First-principles data

[a thermal average over PBEsol's bands (fitted to HSE06's)] Al2SbAs (P-4m2): electrons' conductivity mass on HSE06's bands = 0.221 mₑ
[a thermal average over PBEsol's bands (fitted to HSE06's)] 3C-AlN: electrons' conductivity mass on HSE06's bands = 0.367 mₑ
[a thermal average over PBEsol's bands (fitted to HSE06's, with spin-orbit coupling)] chalcopyrite BeSnP2, carriers: electrons: electrons' conductivity mass on HSE06's bands = 0.344 mₑ